{"compound": "orthorhombic RbY2CuS4 (rubidium yttrium copper sulfide)", "space_group": "Cmcm", "method": "r2SCAN", "isochoric heat capacity (50 K) [J/(mol K)]": 56.0, "isochoric heat capacity (100 K) [J/(mol K)]": 120.8, "isochoric heat capacity (200 K) [J/(mol K)]": 171.2, "isochoric heat capacity (298 K) [J/(mol K)]": 185.6, "isochoric heat capacity (600 K) [J/(mol K)]": 196.0, "isochoric heat capacity (1000 K) [J/(mol K)]": 198.4}
{"compound": "rhombohedral MnFe2Sb2(PO4)6", "space_group": "R-3", "method": "r2SCAN+U", "isochoric heat capacity (50 K) [J/(mol K)]": 84, "isochoric heat capacity (100 K) [J/(mol K)]": 224, "isochoric heat capacity (200 K) [J/(mol K)]": 434, "isochoric heat capacity (298 K) [J/(mol K)]": 564, "isochoric heat capacity (600 K) [J/(mol K)]": 752, "isochoric heat capacity (1000 K) [J/(mol K)]": 822}
{"compound": "triclinic Na4SiO4 (tetrasodium silicate)", "space_group": "P-1", "method": "r2SCAN", "isochoric heat capacity (50 K) [J/(mol K)]": 24.3, "isochoric heat capacity (100 K) [J/(mol K)]": 79.2, "isochoric heat capacity (200 K) [J/(mol K)]": 143.1, "isochoric heat capacity (298 K) [J/(mol K)]": 173.7, "isochoric heat capacity (600 K) [J/(mol K)]": 207.0, "isochoric heat capacity (1000 K) [J/(mol K)]": 217.8, "experiment": "heat capacity 44.149 cal/(mol K) (298 K)"}
{"compound": "rhombohedral Cu2Cr3TiS8 (copper chromium titanium sulfide)", "space_group": "R-3m", "method": "r2SCAN", "isochoric heat capacity (50 K) [J/(mol K)]": 55, "isochoric heat capacity (100 K) [J/(mol K)]": 158, "isochoric heat capacity (200 K) [J/(mol K)]": 272, "isochoric heat capacity (298 K) [J/(mol K)]": 311, "isochoric heat capacity (600 K) [J/(mol K)]": 339, "isochoric heat capacity (1000 K) [J/(mol K)]": 346}
{"compound": "cubic Rb2NaGaF6 (rubidium sodium gallium fluoride)", "space_group": "Fm-3m", "method": "r2SCAN", "isochoric heat capacity (50 K) [J/(mol K)]": 58, "isochoric heat capacity (100 K) [J/(mol K)]": 127, "isochoric heat capacity (200 K) [J/(mol K)]": 194, "isochoric heat capacity (298 K) [J/(mol K)]": 220, "isochoric heat capacity (600 K) [J/(mol K)]": 241, "isochoric heat capacity (1000 K) [J/(mol K)]": 246}
{"compound": "cubic Bi12SnO20 (bismuth tin oxide)", "space_group": "I23", "method": "r2SCAN", "isochoric heat capacity (50 K) [J/(mol K)]": 221, "isochoric heat capacity (100 K) [J/(mol K)]": 399, "isochoric heat capacity (200 K) [J/(mol K)]": 601, "isochoric heat capacity (298 K) [J/(mol K)]": 696, "isochoric heat capacity (600 K) [J/(mol K)]": 785, "isochoric heat capacity (1000 K) [J/(mol K)]": 808}
{"compound": "Nd3Au3Bi4", "space_group": "I-43d", "method": "r2SCAN+rVV10", "isochoric heat capacity (50 K) [J/(mol K)]": 149, "isochoric heat capacity (100 K) [J/(mol K)]": 216, "isochoric heat capacity (200 K) [J/(mol K)]": 240, "isochoric heat capacity (298 K) [J/(mol K)]": 245, "isochoric heat capacity (600 K) [J/(mol K)]": 248, "isochoric heat capacity (1000 K) [J/(mol K)]": 249}
{"compound": "double perovskite cesium sodium iron chloride (Cs2NaFeCl6)", "method": "r2SCAN+U+rVV10", "isochoric heat capacity (50 K) [J/(mol K)]": 103, "isochoric heat capacity (100 K) [J/(mol K)]": 179, "isochoric heat capacity (200 K) [J/(mol K)]": 226, "isochoric heat capacity (298 K) [J/(mol K)]": 238, "isochoric heat capacity (600 K) [J/(mol K)]": 247, "isochoric heat capacity (1000 K) [J/(mol K)]": 248}
{"compound": "Ca2SnS4", "space_group": "Cmmm", "method": "r2SCAN+rVV10", "isochoric heat capacity (50 K) [J/(mol K)]": 34.3, "isochoric heat capacity (100 K) [J/(mol K)]": 91.0, "isochoric heat capacity (200 K) [J/(mol K)]": 144.2, "isochoric heat capacity (298 K) [J/(mol K)]": 159.6, "isochoric heat capacity (600 K) [J/(mol K)]": 170.8, "isochoric heat capacity (1000 K) [J/(mol K)]": 172.9}
{"compound": "Zn2Al2S5", "space_group": "P21", "method": "r2SCAN", "isochoric heat capacity (50 K) [J/(mol K)]": 43.2, "isochoric heat capacity (100 K) [J/(mol K)]": 99.9, "isochoric heat capacity (200 K) [J/(mol K)]": 166.5, "isochoric heat capacity (298 K) [J/(mol K)]": 193.5, "isochoric heat capacity (600 K) [J/(mol K)]": 216.0, "isochoric heat capacity (1000 K) [J/(mol K)]": 221.4}
{"compound": "La3Ge6N11", "space_group": "P4bm", "method": "r2SCAN", "isochoric heat capacity (50 K) [J/(mol K)]": 62, "isochoric heat capacity (100 K) [J/(mol K)]": 162, "isochoric heat capacity (200 K) [J/(mol K)]": 288, "isochoric heat capacity (298 K) [J/(mol K)]": 362, "isochoric heat capacity (600 K) [J/(mol K)]": 452, "isochoric heat capacity (1000 K) [J/(mol K)]": 480}
{"compound": "orthorhombic NdFeO3 (neodymium ferrite)", "space_group": "Pnma", "method": "r2SCAN+U", "isochoric heat capacity (50 K) [J/(mol K)]": 15.0, "isochoric heat capacity (100 K) [J/(mol K)]": 41.5, "isochoric heat capacity (200 K) [J/(mol K)]": 81.5, "isochoric heat capacity (298 K) [J/(mol K)]": 100.5, "isochoric heat capacity (600 K) [J/(mol K)]": 117.5, "isochoric heat capacity (1000 K) [J/(mol K)]": 122.0}
{"compound": "monoclinic ordered NiGe0.5Si0.5", "space_group": "P2_1/m", "method": "r2SCAN", "isochoric heat capacity (50 K) [J/(mol K)]": 7.8, "isochoric heat capacity (100 K) [J/(mol K)]": 24.2, "isochoric heat capacity (200 K) [J/(mol K)]": 40.0, "isochoric heat capacity (298 K) [J/(mol K)]": 44.8, "isochoric heat capacity (600 K) [J/(mol K)]": 48.6, "isochoric heat capacity (1000 K) [J/(mol K)]": 49.4}
{"compound": "rhombohedral MgHfO3 (magnesium hafnate)", "space_group": "R-3", "method": "r2SCAN", "isochoric heat capacity (50 K) [J/(mol K)]": 11.0, "isochoric heat capacity (100 K) [J/(mol K)]": 33.5, "isochoric heat capacity (200 K) [J/(mol K)]": 73.5, "isochoric heat capacity (298 K) [J/(mol K)]": 95.0, "isochoric heat capacity (600 K) [J/(mol K)]": 115.5, "isochoric heat capacity (1000 K) [J/(mol K)]": 121.5}
{"compound": "Al5P3S3", "space_group": "Pmm2", "method": "r2SCAN", "isochoric heat capacity (50 K) [J/(mol K)]": 35, "isochoric heat capacity (100 K) [J/(mol K)]": 98, "isochoric heat capacity (200 K) [J/(mol K)]": 187, "isochoric heat capacity (298 K) [J/(mol K)]": 227, "isochoric heat capacity (600 K) [J/(mol K)]": 261, "isochoric heat capacity (1000 K) [J/(mol K)]": 270}
{"compound": "Tl2TeS3", "space_group": "Pnma", "method": "r2SCAN+rVV10", "isochoric heat capacity (50 K) [J/(mol K)]": 76.2, "isochoric heat capacity (100 K) [J/(mol K)]": 111.0, "isochoric heat capacity (200 K) [J/(mol K)]": 135.6, "isochoric heat capacity (298 K) [J/(mol K)]": 142.8, "isochoric heat capacity (600 K) [J/(mol K)]": 147.6, "isochoric heat capacity (1000 K) [J/(mol K)]": 148.8}
{"compound": "monoclinic intermetallic BaMg3Sn2", "space_group": "C2/m", "method": "r2SCAN", "isochoric heat capacity (50 K) [J/(mol K)]": 60.0, "isochoric heat capacity (100 K) [J/(mol K)]": 106.8, "isochoric heat capacity (200 K) [J/(mol K)]": 135.6, "isochoric heat capacity (298 K) [J/(mol K)]": 142.8, "isochoric heat capacity (600 K) [J/(mol K)]": 148.2, "isochoric heat capacity (1000 K) [J/(mol K)]": 148.8}
{"compound": "orthorhombic ZrFeSi (zirconium iron silicide)", "space_group": "Pnma", "method": "r2SCAN", "isochoric heat capacity (50 K) [J/(mol K)]": 9.9, "isochoric heat capacity (100 K) [J/(mol K)]": 33.6, "isochoric heat capacity (200 K) [J/(mol K)]": 57.9, "isochoric heat capacity (298 K) [J/(mol K)]": 66.3, "isochoric heat capacity (600 K) [J/(mol K)]": 72.6, "isochoric heat capacity (1000 K) [J/(mol K)]": 74.1}
{"compound": "hexagonal FrAs4O6Cl", "space_group": "P6/mmm", "method": "r2SCAN+rVV10", "isochoric heat capacity (50 K) [J/(mol K)]": 79, "isochoric heat capacity (100 K) [J/(mol K)]": 137, "isochoric heat capacity (200 K) [J/(mol K)]": 200, "isochoric heat capacity (298 K) [J/(mol K)]": 238, "isochoric heat capacity (600 K) [J/(mol K)]": 280, "isochoric heat capacity (1000 K) [J/(mol K)]": 292}
{"compound": "theta-tantalum(III) nitride (TaN)", "space_group": "P-6m2", "method": "r2SCAN", "isochoric heat capacity (50 K) [J/(mol K)]": 3.4, "isochoric heat capacity (100 K) [J/(mol K)]": 13.6, "isochoric heat capacity (200 K) [J/(mol K)]": 28.4, "isochoric heat capacity (298 K) [J/(mol K)]": 37.0, "isochoric heat capacity (600 K) [J/(mol K)]": 46.0, "isochoric heat capacity (1000 K) [J/(mol K)]": 48.4, "experiment": "TaN (hexagonal): heat capacity 40.6 J/(mol K) (298 K)"}
{"compound": "orthorhombic intermetallic CoAl3", "space_group": "Pnma", "method": "r2SCAN", "isochoric heat capacity (50 K) [J/(mol K)]": 10.4, "isochoric heat capacity (100 K) [J/(mol K)]": 38.8, "isochoric heat capacity (200 K) [J/(mol K)]": 74.0, "isochoric heat capacity (298 K) [J/(mol K)]": 86.8, "isochoric heat capacity (600 K) [J/(mol K)]": 96.4, "isochoric heat capacity (1000 K) [J/(mol K)]": 98.4}
{"compound": "monoclinic BaTi2F10 (barium titanium fluoride)", "space_group": "C2/c", "method": "r2SCAN", "isochoric heat capacity (50 K) [J/(mol K)]": 58, "isochoric heat capacity (100 K) [J/(mol K)]": 130, "isochoric heat capacity (200 K) [J/(mol K)]": 221, "isochoric heat capacity (298 K) [J/(mol K)]": 264, "isochoric heat capacity (600 K) [J/(mol K)]": 307, "isochoric heat capacity (1000 K) [J/(mol K)]": 317}
{"compound": "monoclinic NiTi4S8 (nickel titanium sulfide)", "space_group": "C2/m", "method": "r2SCAN", "isochoric heat capacity (50 K) [J/(mol K)]": 46, "isochoric heat capacity (100 K) [J/(mol K)]": 144, "isochoric heat capacity (200 K) [J/(mol K)]": 252, "isochoric heat capacity (298 K) [J/(mol K)]": 289, "isochoric heat capacity (600 K) [J/(mol K)]": 315, "isochoric heat capacity (1000 K) [J/(mol K)]": 321}
{"compound": "monoclinic Ba3YPtRuO9", "space_group": "C2/m", "method": "r2SCAN", "isochoric heat capacity (50 K) [J/(mol K)]": 76, "isochoric heat capacity (100 K) [J/(mol K)]": 159, "isochoric heat capacity (200 K) [J/(mol K)]": 256, "isochoric heat capacity (298 K) [J/(mol K)]": 304, "isochoric heat capacity (600 K) [J/(mol K)]": 352, "isochoric heat capacity (1000 K) [J/(mol K)]": 366}
{"compound": "ZrCuSiAs-type LaZnAsO", "space_group": "P4/nmm", "method": "r2SCAN", "isochoric heat capacity (50 K) [J/(mol K)]": 28.8, "isochoric heat capacity (100 K) [J/(mol K)]": 58.8, "isochoric heat capacity (200 K) [J/(mol K)]": 82.8, "isochoric heat capacity (298 K) [J/(mol K)]": 91.2, "isochoric heat capacity (600 K) [J/(mol K)]": 97.2, "isochoric heat capacity (1000 K) [J/(mol K)]": 98.8}
{"compound": "VCr2C", "space_group": "Cmcm", "method": "r2SCAN", "isochoric heat capacity (50 K) [J/(mol K)]": 5.6, "isochoric heat capacity (100 K) [J/(mol K)]": 29.2, "isochoric heat capacity (200 K) [J/(mol K)]": 64.0, "isochoric heat capacity (298 K) [J/(mol K)]": 79.6, "isochoric heat capacity (600 K) [J/(mol K)]": 94.0, "isochoric heat capacity (1000 K) [J/(mol K)]": 97.6}
{"compound": "orthorhombic intermetallic TaSn2", "space_group": "Fddd", "method": "r2SCAN", "isochoric heat capacity (50 K) [J/(mol K)]": 33.9, "isochoric heat capacity (100 K) [J/(mol K)]": 58.5, "isochoric heat capacity (200 K) [J/(mol K)]": 69.9, "isochoric heat capacity (298 K) [J/(mol K)]": 72.6, "isochoric heat capacity (600 K) [J/(mol K)]": 74.4, "isochoric heat capacity (1000 K) [J/(mol K)]": 74.7}
{"compound": "hexagonal LuInO3 (lutetium indium oxide)", "space_group": "P6_3cm", "method": "r2SCAN", "isochoric heat capacity (50 K) [J/(mol K)]": 19.0, "isochoric heat capacity (100 K) [J/(mol K)]": 45.5, "isochoric heat capacity (200 K) [J/(mol K)]": 81.5, "isochoric heat capacity (298 K) [J/(mol K)]": 100.0, "isochoric heat capacity (600 K) [J/(mol K)]": 117.5, "isochoric heat capacity (1000 K) [J/(mol K)]": 122.0}
{"compound": "α-disodium disilicate (Na2Si2O5)", "method": "r2SCAN", "isochoric heat capacity (50 K) [J/(mol K)]": 22.5, "isochoric heat capacity (100 K) [J/(mol K)]": 64.8, "isochoric heat capacity (200 K) [J/(mol K)]": 121.5, "isochoric heat capacity (298 K) [J/(mol K)]": 153.0, "isochoric heat capacity (600 K) [J/(mol K)]": 197.1, "isochoric heat capacity (1000 K) [J/(mol K)]": 213.3, "experiment": "Na2Si2O5 (phase not stated): heat capacity 157 J/(mol K) (298 K)"}
{"compound": "trigonal Ba3Hf2TiO9 (barium hafnium titanium oxide)", "space_group": "P-3m1", "method": "r2SCAN", "isochoric heat capacity (50 K) [J/(mol K)]": 63, "isochoric heat capacity (100 K) [J/(mol K)]": 154, "isochoric heat capacity (200 K) [J/(mol K)]": 261, "isochoric heat capacity (298 K) [J/(mol K)]": 309, "isochoric heat capacity (600 K) [J/(mol K)]": 354, "isochoric heat capacity (1000 K) [J/(mol K)]": 368}
{"compound": "monoclinic Ba3Ag2S4 (barium silver sulfide)", "space_group": "C2/m", "method": "r2SCAN+rVV10", "isochoric heat capacity (50 K) [J/(mol K)]": 96.3, "isochoric heat capacity (100 K) [J/(mol K)]": 163.8, "isochoric heat capacity (200 K) [J/(mol K)]": 205.2, "isochoric heat capacity (298 K) [J/(mol K)]": 215.1, "isochoric heat capacity (600 K) [J/(mol K)]": 222.3, "isochoric heat capacity (1000 K) [J/(mol K)]": 223.2}
{"compound": "tetragonal Ba5Ho8Zn4O21 (barium holmium zinc oxide)", "space_group": "I4/m", "method": "r2SCAN", "isochoric heat capacity (50 K) [J/(mol K)]": 171, "isochoric heat capacity (100 K) [J/(mol K)]": 407, "isochoric heat capacity (200 K) [J/(mol K)]": 680, "isochoric heat capacity (298 K) [J/(mol K)]": 802, "isochoric heat capacity (600 K) [J/(mol K)]": 904, "isochoric heat capacity (1000 K) [J/(mol K)]": 931}